First-principles data

NbSb3O8 in Pc
functional: DFT (r2SCAN)
rms displacement along one axis at 0 K (Nb): 0.032 Å
rms displacement along one axis at 0 K (Sb): 0.034 Å
rms displacement along one axis at 0 K (O): 0.057 Å

MnVSbO6 in Pbcn
functional: r2SCAN+U
rms displacement along one axis at 0 K (Mn): 0.043 Å
rms displacement along one axis at 0 K (V): 0.036 Å
rms displacement along one axis at 0 K (Sb): 0.028 Å
rms displacement along one axis at 0 K (O): 0.054 Å

KCd(CO3)F in P-6c2
functional: DFT (r2SCAN)
rms displacement along one axis at 0 K (K): 0.064 Å
rms displacement along one axis at 0 K (Cd): 0.042 Å
rms displacement along one axis at 0 K (C): 0.055 Å
rms displacement along one axis at 0 K (O): 0.068 Å
rms displacement along one axis at 0 K (F): 0.087 Å

LiYP4O12 in C2/c
functional: DFT (r2SCAN)
rms displacement along one axis at 0 K (Li): 0.083 Å
rms displacement along one axis at 0 K (Y): 0.037 Å
rms displacement along one axis at 0 K (P): 0.041 Å
rms displacement along one axis at 0 K (O): 0.059 Å

SrMgSbF in P4/nmm
functional: DFT (r2SCAN)
rms displacement along one axis at 0 K (Sr): 0.046 Å
rms displacement along one axis at 0 K (Mg): 0.059 Å
rms displacement along one axis at 0 K (Sb): 0.040 Å
rms displacement along one axis at 0 K (F): 0.066 Å

CuInSiTe4 in I-4
functional: r2SCAN+rVV10
rms displacement along one axis at 0 K (Cu): 0.053 Å
rms displacement along one axis at 0 K (In): 0.043 Å
rms displacement along one axis at 0 K (Si): 0.052 Å
rms displacement along one axis at 0 K (Te): 0.041 Å

Al3BC3 in P6_3cm
functional: DFT (r2SCAN)
rms displacement along one axis at 0 K (Al): 0.046 Å
rms displacement along one axis at 0 K (B): 0.056 Å
rms displacement along one axis at 0 K (C): 0.052 Å

Zr9V4S in Cmcm
functional: DFT (r2SCAN)
rms displacement along one axis at 0 K (Zr): 0.041 Å
rms displacement along one axis at 0 K (V): 0.047 Å
rms displacement along one axis at 0 K (S): 0.050 Å

V3B2 in P4/mbm
functional: DFT (r2SCAN)
rms displacement along one axis at 0 K (V): 0.034 Å
rms displacement along one axis at 0 K (B): 0.053 Å

Na2Zn2Si2O7 in Ama2
functional: DFT (r2SCAN)
rms displacement along one axis at 0 K (Na): 0.068 Å
rms displacement along one axis at 0 K (Zn): 0.043 Å
rms displacement along one axis at 0 K (Si): 0.042 Å
rms displacement along one axis at 0 K (O): 0.058 Å

Sr4RuO6 in R-3c
functional: DFT (r2SCAN)
rms displacement along one axis at 0 K (Sr): 0.039 Å
rms displacement along one axis at 0 K (Ru): 0.030 Å
rms displacement along one axis at 0 K (O): 0.058 Å

Cr2SiO4 in Fddd
functional: r2SCAN+U
rms displacement along one axis at 0 K (Cr): 0.043 Å
rms displacement along one axis at 0 K (Si): 0.040 Å
rms displacement along one axis at 0 K (O): 0.055 Å

KMgBi in P4/nmm
functional: r2SCAN+rVV10
rms displacement along one axis at 0 K (K): 0.067 Å
rms displacement along one axis at 0 K (Mg): 0.063 Å
rms displacement along one axis at 0 K (Bi): 0.038 Å

ScSe2 in C2/m
functional: DFT (r2SCAN)
rms displacement along one axis at 0 K (Sc): 0.048 Å
rms displacement along one axis at 0 K (Se): 0.042 Å

CoAlCr4S8 in F-43m
functional: DFT (r2SCAN)
rms displacement along one axis at 0 K (Co): 0.045 Å
rms displacement along one axis at 0 K (Al): 0.049 Å
rms displacement along one axis at 0 K (Cr): 0.041 Å
rms displacement along one axis at 0 K (S): 0.047 Å

VWO4 in P-1
functional: r2SCAN+U
rms displacement along one axis at 0 K (V): 0.037 Å
rms displacement along one axis at 0 K (W): 0.026 Å
rms displacement along one axis at 0 K (O): 0.053 Å

SrMgCoF6 in P-31c
functional: r2SCAN+U
rms displacement along one axis at 0 K (Sr): 0.042 Å
rms displacement along one axis at 0 K (Mg): 0.052 Å
rms displacement along one axis at 0 K (Co): 0.044 Å
rms displacement along one axis at 0 K (F): 0.066 Å

Li2VF6 in P42/mnm
functional: r2SCAN+U
rms displacement along one axis at 0 K (Li): 0.090 Å
rms displacement along one axis at 0 K (V): 0.040 Å
rms displacement along one axis at 0 K (F): 0.063 Å

Sr3Ir4Sn4 in I-43m
functional: DFT (r2SCAN)
rms displacement along one axis at 0 K (Sr): 0.048 Å
rms displacement along one axis at 0 K (Ir): 0.030 Å
rms displacement along one axis at 0 K (Sn): 0.036 Å

In3AlAs4 in P-43m
functional: r2SCAN+rVV10
rms displacement along one axis at 0 K (In): 0.041 Å
rms displacement along one axis at 0 K (Al): 0.053 Å
rms displacement along one axis at 0 K (As): 0.042 Å

AgI-IV
functional: r2SCAN+rVV10
rms displacement along one axis at 0 K (Ag): 0.060 Å
rms displacement along one axis at 0 K (I): 0.050 Å

Sr2CuO2Br in R-3m
functional: DFT (r2SCAN)
rms displacement along one axis at 0 K (Sr): 0.044 Å
rms displacement along one axis at 0 K (Cu): 0.049 Å
rms displacement along one axis at 0 K (O): 0.061 Å
rms displacement along one axis at 0 K (Br): 0.049 Å

CaMoSbO6 in C2/c
functional: r2SCAN+U
rms displacement along one axis at 0 K (Ca): 0.051 Å
rms displacement along one axis at 0 K (Mo): 0.035 Å
rms displacement along one axis at 0 K (Sb): 0.033 Å
rms displacement along one axis at 0 K (O): 0.057 Å

Sr3ZnNiO6 in R-3c
functional: r2SCAN+U
rms displacement along one axis at 0 K (Sr): 0.038 Å
rms displacement along one axis at 0 K (Zn): 0.043 Å
rms displacement along one axis at 0 K (Ni): 0.033 Å
rms displacement along one axis at 0 K (O): 0.056 Å